| Compound | Space group | Method | Result |
|---|---|---|---|
| SrZnBiH | P3m1 | PET-OMat-S (machine-learned potential) | unit cell volume (Z = 1) 92.25 Å³ |
| orthorhombic Hg3S2Se | No. 44 | DFT-LDA | unit cell volume (Z = 2) 310.2 Å³ |
| tetragonal Mg2SiSe4 | No. 121 | PET-OMat-S (machine-learned potential) | unit cell volume (Z = 2) 388.2 Å³ |
| rhombohedral RuMgP2 | No. 160 | PET-OMat-S (machine-learned potential) | unit cell volume (hexagonal axes) 249.0 Å³; number of formula units Z 3 |